Computed values

r²SCAN predicts that LiNi2Si in Fm-3m has a unit cell volume (16 atoms) of 165.1 Å³.